Calculated properties

TlAg16Al7B8Se32 (P-4, no. 81) was studied in HSEsol, where its net moment equals 0.00 μB per formula unit.

Hf2ZrCr2N5 (R3m, no. 160) was studied in TPSS (remark: another spin order may be lower), where its net magnetic moment equals 4.77 μB per formula unit.

Within r²SCAN+U, KFeSb2O5 (C2, no. 5) is found to have a total spin moment per formula unit of 0.00 μB.

Within r2SCAN meta-GGA, BaYb2O4 (Pnma) is found to have a magnetic moment of 2.00 μB per formula unit.

Within DFT (PBE), Co2Pd5Zn2Ga (C2/m, no. 12) is found to have a net moment of 0.00 μB per formula unit.

Tb2PdO4 (Cmce, no. 64) was studied in r2SCAN meta-GGA (remark: 4f moments left out), where its total spin moment per formula unit equals 0.00 μB.

Ce2CoNiN (P4/mmm, no. 123) was studied in DFT-LDA, where its magnetic moment equals 0.00 μB per formula unit.

Within r²SCAN+rVV10, KBeSb (P4/nmm, no. 129) is found to have a total magnetic moment per formula unit of 0.00 μB.

Ti2SnO4 (P21, no. 4) was studied in r²SCAN+U+rVV10 (remark: the magnetic order is undecided), where its magnetic moment equals 0.08 μB/formula unit.

Y2MnFeO6 (P-6m2, no. 187) was studied in HSE06 hybrid DFT (remark: not the ground state), where its net magnetic moment equals 9.0 μB/formula unit.

Gd2B3C2 (Cmmm, no. 65) was studied in r²SCAN-L (remark: other calculations of this phase find no net moment), where its net magnetic moment equals 14.20 μB per formula unit.

Within r2SCAN meta-GGA, C15 LaNi2 (Fd-3m, no. 227) is found to have a net magnetic moment per formula unit of 0.00 μB.

Within r2SCAN meta-GGA, Cu2SiO3 (Cmc21) is found to have a total magnetic moment of 0.00 μB/formula unit.

MgAg2In (Fm-3m) was studied in r2SCAN meta-GGA, where its total magnetic moment per formula unit equals 0.00 μB.

Within HSE06 hybrid DFT, Cr3Pt2Au3 (Cmmm, no. 65) (remark: not the ground state) is found to have a net moment of 13.02 μB per formula unit.

Sr3Cu2Sn7 (Cmmm, no. 65) was studied in r2SCAN meta-GGA, where its magnetic moment equals 0.00 μB per formula unit.

Within r2SCAN meta-GGA, Lu4TiSn3O14 (R-3m, no. 166) is found to have a total spin moment of 0.00 μB per formula unit.

Within r²SCAN+rVV10, LiGa2Br6Cl (P21) is found to have a magnetic moment of 0.00 μB per formula unit.

Within r2SCAN meta-GGA, Cu2PSe3 (Imm2, no. 44) is found to have a net magnetic moment of 0.00 μB/formula unit.

Within rev-vdW-DF2, AgAlP2S6 (C2, no. 5) is found to have a total magnetic moment of 0.00 μB per formula unit.

Fe2CoPd (P-6m2, no. 187) was studied in PW91 (remark: another spin order may be lower), where its net magnetic moment equals 7.31 μB/formula unit.

Within r2SCAN meta-GGA, osbornite (titanium nitride) is found to have a magnetic moment of 0.00 μB/formula unit.

LiSc2O3 (Cmmm, no. 65) was studied in r2SCAN meta-GGA, where its magnetic moment equals 0.00 μB per formula unit.

Within r²SCAN+rVV10, CaZn2Se3 (Cc, no. 9) is found to have a total magnetic moment of 0.00 μB per formula unit.